Calculated properties

## GePdPt2Si3Ti [Pm]
DFT (PBEsol) results
cell volume (Z = 1): 122.8 Å³

## niobium nickel phosphide (Nb2Ni3P4) [P-3m1]
r2SCAN+rVV10 results
unit cell volume: 123.5 Å³
number of formula units Z: 1

## LaHg2 intermetallic [P63/mmc]
r2SCAN meta-GGA results
unit cell volume: 311.0 Å³
number of atoms in the cell: 12

## fcc Ir [Fm-3m]
DFT (PBEsol) results
unit cell volume (4 atoms): 56.19 Å³

## C2H6Cl5SeTa [Cmc21]
rVV10 results
conventional cell volume (60 atoms): 1019 Å³

## MgTaCo2 intermetallic [P4/mmm]
MACE-MPA-0 (machine-learned potential) results
cell volume (Z = 1): 56.89 Å³

## tantalum nitride (Ta3N5) [Imm2]
DFT (PBEsol) results
cell volume (16 atoms): 181.9 Å³
volume per atom: 11.37 Å³

## ordered RhAl0.625Ga0.375 [P1]
r2SCAN meta-GGA results
cell volume (16 atoms): 221.2 Å³
volume per atom: 13.83 Å³

## Ge2STe [R-3m]
DFT-LDA results
unit cell volume (hexagonal axes): 261.9 Å³
number of formula units Z: 3

## Ir2CoCuAl4 intermetallic [C222]
r2SCAN meta-GGA results
cell volume (16 atoms): 212.3 Å³
volume per atom: 13.27 Å³

## BaRh2Ga2 intermetallic [I4/mmm]
r2SCAN meta-GGA results
conventional cell volume (10 atoms): 207.9 Å³
volume per atom: 20.79 Å³

## α-Cd3P2 [P42/nmc]
PBE0 results
unit-cell volume (40 atoms): 954.0 Å³
volume per atom: 23.85 Å³

## strontium copper silicide (SrCu2Si) [R-3m]
r2SCAN meta-GGA results
unit cell volume (hexagonal axes): 234.5 Å³
number of atoms in the cell: 12

## PbI2 [Cmmm]
DFT (PBE) results
cell volume (Z = 10): 1467 Å³
volume per atom: 48.89 Å³

## zirconium sulfide (Zr2S3) [R-3]
r2SCAN+rVV10 results
cell volume V (hexagonal axes, 30 atoms): 624.3 Å³
volume per atom: 20.81 Å³

## titanium iridium silicide (Ti2IrSi2) [P4/mbm]
BLYP results
unit-cell volume: 154.0 Å³
number of formula units Z: 2

## pyrite-type GeO2
r2SCAN+rVV10 results
volume of the conventional unit cell (12 atoms): 102.8 Å³

## hafnium rhodium phosphide (Hf4Rh12P) [Im-3m]
r2SCAN meta-GGA results
unit cell volume: 512.0 Å³
number of atoms in the cell: 34
volume per atom: 15.06 Å³

## LiBaPt3Ga [Amm2]
r2SCAN meta-GGA results
unit cell volume: 225.5 Å³
number of formula units Z: 2
volume per atom: 18.79 Å³

## paramontroseite O2V [Pnma]
MACE-MPA-0 (machine-learned potential) results
remark: doubtful: it relaxed to a cell whose proportions differ from the given one's by over 8%
unit cell volume: 137.0 Å³
number of formula units Z: 4
volume per atom: 11.42 Å³

## AsB2In2Sb3 [P-4m2]
r2SCAN meta-GGA results
volume of the unit cell (8 atoms): 195.2 Å³
volume per atom: 24.39 Å³

## K3Rb3S4Se2 [P-62m]
r2SCAN+rVV10 results
unit cell volume (Z = 1): 398.8 Å³

## B2C8HgP8 [P-3m1]
HSE06+D3(BJ) results
volume of the unit cell: 444.3 Å³
number of formula units Z: 1

## Ga4AlN2As3 [R3m]
DFT (PBEsol) results
volume of the unit cell (hexagonal axes, 30 atoms): 534.8 Å³

## strontium copper oxide (SrCu2O2) [I41/amd]
r2SCAN meta-GGA results
volume of the unit cell: 293.2 Å³
number of formula units Z: 4

## Lu2CoGa8 [P4/mmm]
r2SCAN meta-GGA results
cell volume V (11 atoms): 186.3 Å³
volume per atom: 16.94 Å³

## LiYGa4 [P-6m2]
r2SCAN meta-GGA results
unit cell volume (Z = 1): 110.5 Å³
volume per atom: 18.42 Å³

## bismuth hafnium titanium oxide (Bi2Hf5Ti17O48) [P2]
HSE06 hybrid DFT results
unit cell volume: 783.4 Å³
number of formula units Z: 1

## Nb2Pd3Se8 [Pbam]
r2SCAN meta-GGA results
cell volume: 609.7 Å³
number of atoms in the cell: 26

## lithium tin oxide (Li2Sn3O7) [C2]
r2SCAN+rVV10 results
cell volume: 548.2 Å³
number of atoms in the cell: 48
volume per atom: 11.42 Å³

## Mo2PtPd6 intermetallic [C2/m]
PET-OMat-S (machine-learned potential) results
cell volume V: 274.5 Å³
number of atoms in the cell: 18

## indium gallium antimonide (In4GaSb5) [Cm]
r2SCAN meta-GGA results
volume of the conventional unit cell: 677.8 Å³
number of formula units Z: 2